DFT results

compound; functional; remark; result; observed
HfGe/Ge(111) Schottky junction; r²SCAN with HSE06 band edges; -; "Ec − EF at the interface 0.103 eV; EF − Ev at the interface 0.549 eV"; -
cubic Rh(111)/cubic GaAs(111)A Schottky contact, fit 2; r²SCAN+rVV10 with HSE06 band edges; this method failed a lab check: a barrier's change between two metals on one substrate; "Ec − EF at the interface 0.856 eV; EF − Ev at the interface 0.449 eV"; "Rh on GaAs: Schottky barrier for electrons = 0.9 eV (300 K, n-type; average where reported values spread)"
monoclinic Pt5Se4(001)/orthorhombic BaTiO3(010) Schottky contact; r²SCAN+rVV10 with HSE06 band edges; this method failed a lab check: a barrier's change between two metals on one substrate; "Ec − EF at the interface 1.06 eV; EF − Ev at the interface 2.46 eV"; -
PdIn/AlSb(001) Schottky junction; r²SCAN with HSE06 band edges; "this method failed a lab check: a barrier's change between two contacts on one III–V crystal; this method failed a lab check: a barrier's change between two nitrides or other such compounds on Si or Ge"; "Ec − EF at the interface 0.989 eV; EF − Ev at the interface 0.582 eV"; -
1L-SnSe2/ZrC(100) interface; r²SCAN+rVV10 with HSE06 band edges; this method failed a lab check: a barrier's change between two contacts, against spectra; "Ec − EF at the interface 0.009 eV; EF − Ev at the interface 1.426 eV"; -
Rh(001) on BaWO4(001) (scheelite structure); r²SCAN+rVV10 with HSE06 band edges; -; Ec − EF at the interface 2.26 eV; -
cubic YH2(110)/orthorhombic CaTiO3(100) Schottky contact; r²SCAN+rVV10 with HSE06 band edges; this method failed a lab check: a barrier's change between two metals on one substrate; "Ec − EF at the interface 0.16 eV; EF − Ev at the interface 3.77 eV"; -
Pt3Sn(111)–MgO(110) interface; r²SCAN+rVV10 with HSE06 band edges; -; Ec − EF at the interface 3.42 eV; -
cubic Pd(111)/rhombohedral Ba2PCl(0001) Schottky contact; r²SCAN+rVV10 with HSE06 band edges; this method failed a lab check: a barrier's change between two metals on one substrate; "Ec − EF at the interface 1.49 eV; EF − Ev at the interface 0.321 eV"; -
orthorhombic PtSi(101)/cubic KMgH3(110) Schottky contact; r²SCAN+rVV10 with HSE06 band edges; this method failed a lab check: a barrier's change between two metals on one substrate; "Ec − EF at the interface 1.52 eV; EF − Ev at the interface 2.09 eV"; -
cubic Nb3Te(100)/hexagonal GaN(11-20) Schottky contact; r²SCAN+rVV10 with HSE06 band edges; this method failed a lab check: a barrier's change between two metals on one substrate; "Ec − EF at the interface 1.15 eV; EF − Ev at the interface 2.05 eV"; -
hexagonal Co(0001)/rhombohedral GeTe(11-20) Schottky contact; r²SCAN+rVV10 with HSE06 band edges; this method failed a lab check: a barrier's change between two metals on one substrate; Ec − EF at the interface 0.454 eV; -